Simulation summary

With Boltzmann equation in r2SCAN, we obtain for PbY2Te4 [No. 62] (temperature: 300) a κ_l,avg at room temperature (r²SCAN) of 0.80 W m-1 K-1, a smallest eigenvalue of the κ_L tensor at room temperature (r2SCAN-BTE) of 0.58 W m-1 K-1, a lattice thermal conductivity anisotropy ratio κ_max/κ_min at room temperature (BTE, r2SCAN) of 1.84, an average phonon linewidth-to-frequency ratio at room temperature from the Boltzmann transport equation with r2SCAN of 3.12 % and a relative coherence contribution to the lattice thermal conductivity at room temperature (BTE, r2SCAN) of 18.10 %.

With Boltzmann equation in r2SCAN, we obtain for chalcopyrite BeSnP2 (temperature: 300) a κ_l,avg at room temperature (r²SCAN) of 35.7 W m-1 K-1, a smallest eigenvalue of the κ_L tensor at room temperature (r2SCAN-BTE) of 33.20 W m-1 K-1, a lattice thermal conductivity anisotropy ratio κ_max/κ_min at room temperature (BTE, r2SCAN) of 1.11, an average phonon linewidth-to-frequency ratio at room temperature from the Boltzmann transport equation with r2SCAN of 0.28 % and a relative coherence contribution to the lattice thermal conductivity at room temperature (BTE, r2SCAN) of 0.40 %.